Computed values

Formula & Space group & Method & Result \\
\hline
Pb₂Sn₂STe₃ & P4/mmm & PBEsol & unit-cell volume (8 atoms) 243.4 Å³ \\
Sn₅C₂Ge₃ & R3m & PBEsol & unit-cell volume (hexagonal axes) 696.1 Å³; number of formula units Z 3 \\
ilmenite AgSbO3 & R-3 & MACE-MPA-0 (machine-learned potential) & unit-cell volume (hexagonal axes) 429.4 Å³; number of atoms in the cell 30 \\
TlHg₂SbTe₄ & P-3m1 & r2SCAN+rVV10 & unit-cell volume 547.7 Å³; number of formula units Z 2 \\
FePd₈ & I4/mmm & PBEsol & unit-cell volume (Z = 2) 257.4 Å³ \\
Mg2CoH7 & Fm-3m & PBE & unit-cell volume 266.0 Å³; number of atoms in the cell 40 \\
AgCuHgSiS₄ & I-4 & r²SCAN & unit-cell volume 331.2 Å³; number of formula units Z 2; volume per atom 20.70 Å³ \\
Sc₂TlP₃ & P-6m2 & optB88-vdW & unit-cell volume 126.6 Å³; number of formula units Z 1 \\
ordered Ba₀.₇₅Sr₀.₂₅ & Pm-3m & BEEF-vdW & unit-cell volume (4 atoms) 247.8 Å³ \\
Sc₆Sn₂N & Fm-3m & PET-MAD-S 1.6 (machine-learned potential) & unit-cell volume 719.5 Å³; number of atoms in the cell 36 \\
K₃Zn₇TlSn₆Sb₁₀ & R3c & HSE06 & unit-cell volume (hexagonal axes) 4991 Å³; number of atoms in the cell 162; volume per atom 30.81 Å³ \\
hcp Ag & P63/mmc & PBE+D3 & unit-cell volume 33.81 Å³; number of atoms in the cell 2; volume per atom 16.90 Å³ \\
W₆PtAg & Pm-3 & PET-OMAD-S (machine-learned potential) & unit-cell volume 124.9 Å³; number of atoms in the cell 8 \\
ScGeSb & P4/nmm & PET-OMat-S (machine-learned potential) & unit-cell volume 131.7 Å³; number of atoms in the cell 6; volume per atom 21.95 Å³ \\
Ba₂Ag & I4/mcm & r2SCAN+SOC & unit-cell volume 525.8 Å³; number of atoms in the cell 12 \\
Y₂Zr₂GaSb & I4mm & r²SCAN & unit-cell volume 298.8 Å³; number of atoms in the cell 12; volume per atom 24.90 Å³ \\
AlSb & F-43m & vdW-DF-C09 & unit-cell volume (Z = 4) 238.3 Å³; volume per atom 29.78 Å³ \\
MgBe2Cl6 & Fdd2 & PBE & unit-cell volume 2096 Å³; number of formula units Z 8; volume per atom 29.11 Å³ \\
TaNbNi₂Ga₂ & P-4m2 & SevenNet-l3i5 (machine-learned potential) & unit-cell volume 94.25 Å³; number of formula units Z 1 \\
InS & Fm-3m & LDA & unit-cell volume (Z = 4) 170.9 Å³; volume per atom 21.37 Å³ \\
Al₃InO₆ & Pc & PBE & unit-cell volume 189.2 Å³; number of formula units Z 2; volume per atom 9.460 Å³ \\
YScF₆ & Fm-3m & r²SCAN & unit-cell volume 589.1 Å³; number of atoms in the cell 32 \\
Mg₄La₄BiP₃O₂ & Amm2 & optPBE-vdW & unit-cell volume 586.4 Å³; number of formula units Z 2 \\
Sr₆N₂BiAs & Fm-3m & r²SCAN & unit-cell volume (40 atoms) 1102 Å³; volume per atom 27.56 Å³ \\
Nb₃AlC₂ & P6₃/mmc & PET-OMAD-S (machine-learned potential) & unit-cell volume (12 atoms) 159.3 Å³; volume per atom 13.27 Å³ \\
Ca₂La₂Ag₂Se₃S₃ & Pmn2₁ & r²SCAN & unit-cell volume 569.3 Å³; number of atoms in the cell 24 \\
IrAgNi₂Al₄ & I4mm & PET-OMat-S (machine-learned potential) & unit-cell volume 218.2 Å³; number of atoms in the cell 16 \\
BeAlGeN₃ & P2₁ & HSEsol & unit-cell volume 226.6 Å³; number of atoms in the cell 24 \\
C₁₆H₈N₂ & P-1 & r2SCAN+rVV10 & unit-cell volume (Z = 1) 260.0 Å³ \\
He & Im-3m & LDA & unit-cell volume (2 atoms) 20.75 Å³ \\
Ba₂InAsO₆ & P4/mmm & r²SCAN & unit-cell volume (10 atoms) 136.9 Å³ \\
ordered Hf₀.₆Ti₀.₄N & R-3m & SevenNet-0 (machine-learned potential) & unit-cell volume (hexagonal axes) 326.1 Å³; number of atoms in the cell 30; volume per atom 10.87 Å³ \\